AuRb (Pm3̄m), 197Au Mössbauer spectrum | r2SCAN meta-GGA | ΔEQ(Au): 0.00 mm/s